We ran GFN1-xTB (tight binding) on cubic AlAs (-0.8% uniaxial strain parallel to [001]) and found that its strain energy Es is 0.201 meV per atom and its uniaxial tensile stress (negative in compression) is -0.362 GPa.

We ran r²SCAN on gray antimony (Sb) (biaxial ε∥ = +2%, (10-10) plane) and found that its strain energy Es is 4.495 meV per atom and its direction-averaged in-plane stress σip (positive for tension) is 1.087 GPa.

When 2H graphite (C) (biaxial ε∥ = -1.2%, (0001) plane) is calculated with optB88-vdW, the strain energy Es is 10.20 meV per atom and the direction-averaged in-plane stress σip (positive for tension) is -15.70 GPa.

We ran GGA-PBEsol on trigonal MgGeN2 (P3m1) (+3% biaxial (0001) strain at constant perpendicular cell length) and found that its strain energy Es is 20.92 meV per atom and its direction-averaged in-plane stress σip (positive for tension) is 8.953 GPa.

We ran MACE-MPA-0 (machine-learned potential) on MoPt (Pmma) (+1.5% biaxial strain in the (010) plane) and found that its strain energy Es is 11.41 meV per atom and its direction-averaged in-plane stress σip (positive for tension) is 7.738 GPa.

When cubic LiI (Fm-3m) (+1% uniaxial strain parallel to [001]) is calculated with PBE+SOC, the strain energy Es is 0.211 meV per atom and the uniaxial tensile stress (negative in compression) is 0.243 GPa.

We ran rigid-ion Morse (force field) on orthorhombic SnSiO4 (Cmmm) (biaxial ε∥ = +1%, (010) plane) and found that its strain energy Es is 4.210 meV per atom and its direction-averaged in-plane stress σip (positive for tension) is 6.560 GPa.

We ran PET-MAD-S 1.6 (machine-learned potential) on stishovite (SiO2) (P42/mnm) (+1% uniaxial strain parallel to [110]) and found that its strain energy Es is 1.339 meV per atom and its uniaxial tensile stress (negative in compression) is 5.365 GPa.

We ran GFN1-xTB (tight binding) on trigonal In3AlGa2P6 (P31m) (biaxial ε∥ = +2%, (0001) plane) and found that its strain energy Es is 8.049 meV per atom and its direction-averaged in-plane stress σip (positive for tension) is 2.621 GPa.

When rhombohedral AlBNAs (R3m) (biaxial ε∥ = +1.6%, (10-10) plane) is calculated with GGA-PBEsol, the strain energy Es is 6.863 meV per atom and the direction-averaged in-plane stress σip (positive for tension) is 5.478 GPa.

We ran MACE-MPA-0 (machine-learned potential) on AlB2-type YB2 (-3.6% biaxial (0001) strain at constant perpendicular cell length) and found that its strain energy Es is 42.84 meV per atom and its direction-averaged in-plane stress σip (positive for tension) is -16.81 GPa.

We ran TPSS on cubic NaSbF6 (Fm-3m) (-1.5% uniaxial strain parallel to [111]) and found that its strain energy Es is 0.433 meV per atom and its uniaxial tensile stress (negative in compression) is -0.185 GPa.